First-principles data

formula & space group & method & average electron effective mass [mₑ] \\
\hline
Li4MnTiW2O12 & P1 & r2SCAN+U & 1.10 \\